r2SCAN meta-GGA run on argyrodite Ag₇PS₆, self-trapped hole (STH) (remark: no self-trapped carrier was found) finished: self-trapping energy = 0.00 eV
r2SCAN+rVV10 run on ZrSnF₆ (P2/c, monoclinic), self-trapped hole (STH) finished: self-trapping energy = 1.16 eV, level position above the VBM = 2.67 eV, energy cost of the lattice distortion = 1.51 eV, activation energy for hopping = 0.40 eV
r2SCAN+rVV10 run on Ag2SnTeSe2 (Cmc21), self-trapped hole (remark: no self-trapped carrier was found) finished: self-trapping energy = 0.00 eV
r2SCAN meta-GGA run on perovskite LaTmO₃, self-trapped hole (STH) finished: self-trapping energy = 0.45 eV, level position above the VBM = 1.41 eV, energy cost of the lattice distortion = 0.96 eV, activation energy for hopping = 0.14 eV
r2SCAN meta-GGA run on double perovskite Sr₂SmSbO₆, self-localized electron finished: self-trapping energy = 0.70 eV, level position below the CBM = 2.14 eV, energy cost of the lattice distortion = 1.44 eV, activation energy for hopping = 0.51 eV
r2SCAN meta-GGA run on Sr₃ZnPdO₆ (R3̄c, rhombohedral), self-trapped hole (STH) finished: self-trapping energy = 0.23 eV, level position above the VBM = 0.71 eV, energy cost of the lattice distortion = 0.48 eV
r2SCAN meta-GGA run on Bi₆SeO₁₂ (R3̄, rhombohedral), self-localized electron (remark: the carrier may be free) finished: self-trapping energy = 0.69 eV, level position below the CBM = 1.65 eV, energy cost of the lattice distortion = 0.96 eV
r2SCAN+rVV10 run on ordered Mg₀.₇₅Zn₀.₂₅Te (P4̄3m, cubic), self-localized electron (remark: no self-trapped carrier was found) finished: self-trapping energy = 0.00 eV
r2SCAN meta-GGA run on SrZn₂As₂ (P3̄m1, trigonal), self-localized electron (remark: no self-trapped carrier was found) finished: self-trapping energy = 0.00 eV
r2SCAN meta-GGA run on NaAgZnF4 (Imma), self-trapped hole finished: self-trapping energy = 1.15 eV, level position above the VBM = 2.47 eV, energy cost of the lattice distortion = 1.32 eV, activation energy for hopping = 0.33 eV
r2SCAN+rVV10 run on AsO₂ (Pnma, orthorhombic), self-localized electron finished: self-trapping energy = 1.13 eV, level position below the CBM = 3.36 eV, energy cost of the lattice distortion = 2.23 eV, activation energy for hopping = 0.69 eV
r2SCAN meta-GGA run on beta-Bi₂O₃, self-trapped hole (STH) finished: self-trapping energy = 0.39 eV, level position above the VBM = 1.09 eV, energy cost of the lattice distortion = 0.70 eV
r2SCAN meta-GGA run on Ag₃NSeO₃ (R3c, rhombohedral), self-localized electron (remark: no self-trapped carrier was found) finished: self-trapping energy = 0.00 eV
r2SCAN meta-GGA run on ZnBe₂S₃ (Fdd2, orthorhombic), self-trapped hole (STH) (remark: no self-trapped carrier was found) finished: self-trapping energy = 0.00 eV
r2SCAN meta-GGA run on Y3CuGeSe7 (P63), self-trapped electron (remark: no self-trapped carrier was found) finished: self-trapping energy = 0.00 eV
r2SCAN meta-GGA run on BaSrZn2O2Se2 (P3m1), self-trapped electron (remark: no self-trapped carrier was found) finished: self-trapping energy = 0.00 eV